Formula; Symmetry; Method; Remark; Result
monoclinic SnSbBS4; P21, monoclinic; r2SCAN + SOC; -; "σ/τ (undoped, best-conducting axis, 900 K) 0.00017 ×10¹⁸ per Ω m s; second-largest eigenvalue of the σ/τ tensor at zero doping and 900 K 0.00013 ×10¹⁸ per Ω m s; undoped electrical conductivity over relaxation time along the third principal axis at 900 K 8.4e-05 ×10¹⁸ per Ω m s"
2H-SnS2; P-3m1; r2SCAN + SOC; -; undoped electrical conductivity over relaxation time at 900 K 0.00064 ×10¹⁸ per Ω m s
monoclinic PdSnS3; C2/m, monoclinic; HSE06 + SOC; -; undoped electrical conductivity over relaxation time at 900 K 3e-05 ×10¹⁸ per Ω m s
rhombohedral HgCd4Se5; R3m, rhombohedral; r2SCAN + SOC; The undoped crystal's own electrons and holes change the coefficient by 10 μV/K or more up to 10¹⁸ per cm³ at 600 K and up to 10¹⁹ at 900 K, and the second set's often at heavier doping and lower temperature too. Those values, of which some even have their sign reversed, hang on the gap, and on giving electrons and holes the same relaxation time. r2SCAN usually makes a gap too narrow. HSE06 gives these bands a gap of 0.86 eV; "σ_a/τ (undoped, 300 K) 0.00036 ×10¹⁸ per Ω m s; σ_a/τ (undoped, 600 K) 0.058 ×10¹⁸ per Ω m s; σ_a/τ (undoped, 900 K) 0.38 ×10¹⁸ per Ω m s; intrinsic electrical conductivity in the c direction divided by the relaxation time at 300 K 0.00026 ×10¹⁸ per Ω m s; intrinsic electrical conductivity in the c direction divided by the relaxation time at 600 K 0.043 ×10¹⁸ per Ω m s; intrinsic electrical conductivity in the c direction divided by the relaxation time at 900 K 0.28 ×10¹⁸ per Ω m s"
triclinic ZnIn2Se2S2; P1, triclinic; r2SCAN + SOC; -; undoped electrical conductivity over relaxation time at 900 K 0.00017 ×10¹⁸ per Ω m s
monoclinic AuScSnTe3; P21/m, monoclinic; r2SCAN + SOC; The undoped crystal's own electrons and holes change the coefficient by 10 μV/K or more up to 10¹⁹ per cm³ at 600 K and up to 10²⁰ at 900 K, and the second set's often at heavier doping and lower temperature too. Those values hang on the gap, and on giving electrons and holes the same relaxation time. r2SCAN usually makes a gap too narrow. HSE06 gives these bands a gap of 0.54 eV; "undoped electrical conductivity over relaxation time along the third principal axis at 300 K 0.0057 ×10¹⁸ per Ω m s; undoped electrical conductivity over relaxation time along the third principal axis at 600 K 0.30 ×10¹⁸ per Ω m s; undoped electrical conductivity over relaxation time along the third principal axis at 900 K 1.5 ×10¹⁸ per Ω m s"
orthorhombic RuAsP; Pmn21, orthorhombic; r2SCAN + SOC; The undoped crystal's own electrons and holes change the coefficient by 10 μV/K or more up to 10¹⁹ per cm³ at 600 K and up to 10²⁰ at 900 K, and the second set's often at heavier doping and lower temperature too. Those values hang on the gap, and on giving electrons and holes the same relaxation time. r2SCAN usually makes a gap too narrow. HSE06 gives these bands a gap of 0.95 eV; "intrinsic electrical conductivity in the c direction divided by the relaxation time at 300 K 0.00039 ×10¹⁸ per Ω m s; intrinsic electrical conductivity in the c direction divided by the relaxation time at 600 K 0.11 ×10¹⁸ per Ω m s; intrinsic electrical conductivity in the c direction divided by the relaxation time at 900 K 0.91 ×10¹⁸ per Ω m s"
trigonal Ge5As2Te8; P-3m1, trigonal; HSE06 + SOC; -; "σ_a/τ (undoped, 300 K) 0.19 ×10¹⁸ per Ω m s; σ_a/τ (undoped, 600 K) 1.6 ×10¹⁸ per Ω m s"
orthorhombic ThCr2B6; Immm, orthorhombic; r2SCAN + SOC; The undoped crystal's own electrons and holes change the coefficient by 10 μV/K or more up to 10²¹ per cm³ at 300 K, up to 10²¹ at 600 K and up to 10²¹ at 900 K, and the second set's often at heavier doping and lower temperature too. Those values hang on the overlap, and on giving electrons and holes the same relaxation time. r2SCAN can close a real gap; "σ_a/τ (undoped, 300 K) 320 ×10¹⁸ per Ω m s; σ_a/τ (undoped, 600 K) 320 ×10¹⁸ per Ω m s; σ_a/τ (undoped, 900 K) 320 ×10¹⁸ per Ω m s; intrinsic b-axis conductivity per unit relaxation time (σ_b/τ) at T = 300 K 210 ×10¹⁸ per Ω m s; intrinsic b-axis conductivity per unit relaxation time (σ_b/τ) at T = 600 K 210 ×10¹⁸ per Ω m s; intrinsic b-axis conductivity per unit relaxation time (σ_b/τ) at T = 900 K 210 ×10¹⁸ per Ω m s"
monoclinic SnNS; P21/c, monoclinic; HSE06 + SOC; -; undoped electrical conductivity over relaxation time at 900 K 0.00015 ×10¹⁸ per Ω m s
monoclinic Zn2Si2As3P; C2, monoclinic; r2SCAN + SOC; -; "σ/τ (undoped, best-conducting axis, 900 K) 0.0017 ×10¹⁸ per Ω m s; second-largest eigenvalue of the σ/τ tensor at zero doping and 900 K 0.0016 ×10¹⁸ per Ω m s; undoped electrical conductivity over relaxation time along the third principal axis at 900 K 0.0015 ×10¹⁸ per Ω m s"
monoclinic SrP3; C2/m, monoclinic; HSE06 + SOC; -; "σ/τ (undoped, best-conducting axis, 600 K) 0.0016 ×10¹⁸ per Ω m s; σ/τ (undoped, best-conducting axis, 900 K) 0.063 ×10¹⁸ per Ω m s; second-largest eigenvalue of the σ/τ tensor at zero doping and 600 K 0.00041 ×10¹⁸ per Ω m s; second-largest eigenvalue of the σ/τ tensor at zero doping and 900 K 0.015 ×10¹⁸ per Ω m s; undoped electrical conductivity over relaxation time along the third principal axis at 600 K 0.00027 ×10¹⁸ per Ω m s; undoped electrical conductivity over relaxation time along the third principal axis at 900 K 0.013 ×10¹⁸ per Ω m s"
monoclinic Zn2Sn2As3N; C2, monoclinic; r2SCAN + SOC; The undoped crystal's own electrons and holes change the coefficient by 10 μV/K or more up to 10¹⁹ per cm³ at 300 K, up to 10²⁰ at 600 K and up to 10²⁰ at 900 K, and the second set's often at heavier doping and lower temperature too. Those values, of which some even have their sign reversed, hang on the gap, and on giving electrons and holes the same relaxation time. r2SCAN usually makes a gap too narrow. HSE06 gives these bands a gap of 0.27 eV; "undoped electrical conductivity over relaxation time along the third principal axis at 300 K 0.26 ×10¹⁸ per Ω m s; undoped electrical conductivity over relaxation time along the third principal axis at 600 K 0.86 ×10¹⁸ per Ω m s; undoped electrical conductivity over relaxation time along the third principal axis at 900 K 1.8 ×10¹⁸ per Ω m s"
tetragonal TbAgSe2; I41md, tetragonal; HSE06; -; "σ_a/τ (undoped, 900 K) 0.0011 ×10¹⁸ per Ω m s; intrinsic electrical conductivity in the c direction divided by the relaxation time at 900 K 0.00078 ×10¹⁸ per Ω m s"
ZnGeAsP; R3m; r2SCAN + SOC; The undoped crystal's own electrons and holes change the coefficient by 10 μV/K or more up to 10²⁰ per cm³ at 300 K, up to 10²⁰ at 600 K and up to 10²⁰ at 900 K, and the second set's often at heavier doping and lower temperature too. Those values, of which some even have their sign reversed, hang on the overlap, and on giving electrons and holes the same relaxation time. r2SCAN can close a real gap. HSE06 gives these bands a gap of 0.04 eV; "σ_a/τ (undoped, 300 K) 4.8 ×10¹⁸ per Ω m s; σ_a/τ (undoped, 600 K) 12 ×10¹⁸ per Ω m s; σ_a/τ (undoped, 900 K) 21 ×10¹⁸ per Ω m s; intrinsic electrical conductivity in the c direction divided by the relaxation time at 300 K 2.7 ×10¹⁸ per Ω m s; intrinsic electrical conductivity in the c direction divided by the relaxation time at 600 K 6.8 ×10¹⁸ per Ω m s; intrinsic electrical conductivity in the c direction divided by the relaxation time at 900 K 11 ×10¹⁸ per Ω m s"
monoclinic osmium disilicide; C2/m, monoclinic; HSE06 + SOC; -; "σ/τ (undoped, best-conducting axis, 300 K) 0.081 ×10¹⁸ per Ω m s; σ/τ (undoped, best-conducting axis, 600 K) 2.1 ×10¹⁸ per Ω m s; σ/τ (undoped, best-conducting axis, 900 K) 7.6 ×10¹⁸ per Ω m s; second-largest eigenvalue of the σ/τ tensor at zero doping and 300 K 0.034 ×10¹⁸ per Ω m s; second-largest eigenvalue of the σ/τ tensor at zero doping and 600 K 0.91 ×10¹⁸ per Ω m s; second-largest eigenvalue of the σ/τ tensor at zero doping and 900 K 3.3 ×10¹⁸ per Ω m s"
orthorhombic distrontium silicide; -; r2SCAN + SOC; The undoped crystal's own electrons and holes change the coefficient by 10 μV/K or more up to 10¹⁸ per cm³ at 600 K and up to 10¹⁹ at 900 K, and the second set's often at heavier doping and lower temperature too. Those values, of which some even have their sign reversed, hang on the gap, and on giving electrons and holes the same relaxation time. r2SCAN usually makes a gap too narrow; "undoped electrical conductivity over relaxation time at 600 K 0.014 ×10¹⁸ per Ω m s; undoped electrical conductivity over relaxation time at 900 K 0.20 ×10¹⁸ per Ω m s"
tetragonal BeCdSi2As4; I-4, tetragonal; HSE06 + SOC; -; undoped electrical conductivity over relaxation time at 900 K 0.00026 ×10¹⁸ per Ω m s
rhombohedral CaAg6F8; R-3, rhombohedral; r2SCAN + SOC; "The undoped crystal's own electrons and holes change the coefficient by 10 μV/K or more up to 10¹⁸ per cm³ at 600 K and up to 10¹⁹ at 900 K, and the second set's often at heavier doping and lower temperature too. Those values, of which some even have their sign reversed, hang on the gap, and on giving electrons and holes the same relaxation time. r2SCAN usually makes a gap too narrow. HSE06 gives these bands a gap of 2.36 eV; The holes are so heavy that they may hop rather than move in bands, which the calculation assumes"; "undoped electrical conductivity over relaxation time at 600 K 0.00067 ×10¹⁸ per Ω m s; undoped electrical conductivity over relaxation time at 900 K 0.035 ×10¹⁸ per Ω m s"
tetragonal Tl2HgSiSe4; I-42m, tetragonal; HSE06 + SOC; -; "undoped electrical conductivity over relaxation time at 600 K 0.00011 ×10¹⁸ per Ω m s; undoped electrical conductivity over relaxation time at 900 K 0.0071 ×10¹⁸ per Ω m s"
tetragonal BaMg2Sn2; P4/nmm, tetragonal; r2SCAN + SOC; The undoped crystal's own electrons and holes change the coefficient by 10 μV/K or more up to 10²¹ per cm³ at 300 K, up to 10²¹ at 600 K and up to 10²¹ at 900 K, and the second set's often at heavier doping and lower temperature too. Those values, of which some even have their sign reversed, hang on the overlap, and on giving electrons and holes the same relaxation time. r2SCAN can close a real gap. HSE06 gives these bands no gap; "undoped electrical conductivity over relaxation time at 300 K 180 ×10¹⁸ per Ω m s; undoped electrical conductivity over relaxation time at 600 K 180 ×10¹⁸ per Ω m s; undoped electrical conductivity over relaxation time at 900 K 180 ×10¹⁸ per Ω m s"
YbCuBi; P63mc; r2SCAN + SOC; The undoped crystal's own electrons and holes change the coefficient by 10 μV/K or more up to 10²¹ per cm³ at 300 K, up to 10²¹ at 600 K and up to 10²¹ at 900 K, and the second set's often at heavier doping and lower temperature too. Those values, of which some even have their sign reversed, hang on the overlap, and on giving electrons and holes the same relaxation time. r2SCAN can close a real gap. HSE06 gives these bands no gap; "undoped electrical conductivity over relaxation time at 300 K 54 ×10¹⁸ per Ω m s; undoped electrical conductivity over relaxation time at 600 K 87 ×10¹⁸ per Ω m s; undoped electrical conductivity over relaxation time at 900 K 120 ×10¹⁸ per Ω m s"
trigonal BaSr2Te3; P-3m1, trigonal; r2SCAN + SOC; -; undoped electrical conductivity over relaxation time at 900 K 0.00016 ×10¹⁸ per Ω m s
In2S; P31m; HSE06 + SOC; -; "undoped electrical conductivity over relaxation time at 300 K 30 ×10¹⁸ per Ω m s; undoped electrical conductivity over relaxation time at 600 K 35 ×10¹⁸ per Ω m s; undoped electrical conductivity over relaxation time at 900 K 44 ×10¹⁸ per Ω m s"
Ag2HgSnSe2S2; C2; r2SCAN + SOC; The undoped crystal's own electrons and holes change the coefficient by 10 μV/K or more up to 10¹⁸ per cm³ at 300 K, up to 10¹⁹ at 600 K and up to 10²⁰ at 900 K, and the second set's often at heavier doping and lower temperature too. Those values, of which some even have their sign reversed, hang on the gap, and on giving electrons and holes the same relaxation time. r2SCAN usually makes a gap too narrow. HSE06 gives these bands a gap of 0.74 eV; "undoped electrical conductivity over relaxation time at 300 K 0.027 ×10¹⁸ per Ω m s; undoped electrical conductivity over relaxation time at 600 K 0.51 ×10¹⁸ per Ω m s; undoped electrical conductivity over relaxation time at 900 K 1.6 ×10¹⁸ per Ω m s"
monoclinic Hg2P3Cl; C2/c, monoclinic; r2SCAN + SOC; -; "σ/τ (undoped, best-conducting axis, 900 K) 0.0018 ×10¹⁸ per Ω m s; second-largest eigenvalue of the σ/τ tensor at zero doping and 900 K 0.0015 ×10¹⁸ per Ω m s; undoped electrical conductivity over relaxation time along the third principal axis at 900 K 0.0013 ×10¹⁸ per Ω m s"
orthorhombic SrCaMgAs2; Cmc21, orthorhombic; HSE06 + SOC; -; "σ_a/τ (undoped, 900 K) 0.00065 ×10¹⁸ per Ω m s; intrinsic b-axis conductivity per unit relaxation time (σ_b/τ) at T = 900 K 0.00018 ×10¹⁸ per Ω m s; intrinsic electrical conductivity in the c direction divided by the relaxation time at 900 K 0.00043 ×10¹⁸ per Ω m s"
Ca4Bi2Te; I-42d; r2SCAN + SOC; The undoped crystal's own electrons and holes change the coefficient by 10 μV/K or more up to 10¹⁸ per cm³ at 900 K, and the second set's often at heavier doping and lower temperature too. Those values hang on the gap, and on giving electrons and holes the same relaxation time. r2SCAN usually makes a gap too narrow. HSE06 gives these bands a gap of 1.19 eV; "σ_a/τ (undoped, 600 K) 0.00072 ×10¹⁸ per Ω m s; σ_a/τ (undoped, 900 K) 0.030 ×10¹⁸ per Ω m s; intrinsic electrical conductivity in the c direction divided by the relaxation time at 600 K 0.00052 ×10¹⁸ per Ω m s; intrinsic electrical conductivity in the c direction divided by the relaxation time at 900 K 0.025 ×10¹⁸ per Ω m s"
monoclinic Au2HfTe3; C2/m, monoclinic; HSE06 + SOC; -; "undoped electrical conductivity over relaxation time at 600 K 0.010 ×10¹⁸ per Ω m s; undoped electrical conductivity over relaxation time at 900 K 0.19 ×10¹⁸ per Ω m s"
hexagonal Ir6Sn5B2; P-62m, hexagonal; r2SCAN + SOC; The undoped crystal's own electrons and holes change the coefficient by 10 μV/K or more up to 10²¹ per cm³ at 300 K, up to 10²¹ at 600 K and up to 10²¹ at 900 K, and the second set's often at heavier doping and lower temperature too. Those values, of which some even have their sign reversed, hang on the overlap, and on giving electrons and holes the same relaxation time. r2SCAN can close a real gap. HSE06 gives these bands no gap; "σ_a/τ (undoped, 300 K) 140 ×10¹⁸ per Ω m s; σ_a/τ (undoped, 600 K) 140 ×10¹⁸ per Ω m s; σ_a/τ (undoped, 900 K) 140 ×10¹⁸ per Ω m s; intrinsic electrical conductivity in the c direction divided by the relaxation time at 300 K 240 ×10¹⁸ per Ω m s; intrinsic electrical conductivity in the c direction divided by the relaxation time at 600 K 240 ×10¹⁸ per Ω m s; intrinsic electrical conductivity in the c direction divided by the relaxation time at 900 K 250 ×10¹⁸ per Ω m s"
orthorhombic BiRhO3; Pnma, orthorhombic; HSE06 + SOC; -; undoped electrical conductivity over relaxation time at 900 K 0.00064 ×10¹⁸ per Ω m s
Ag2InGaSe4; I-4; HSE06 + SOC; -; "undoped electrical conductivity over relaxation time at 600 K 4.8e-05 ×10¹⁸ per Ω m s; undoped electrical conductivity over relaxation time at 900 K 0.0041 ×10¹⁸ per Ω m s"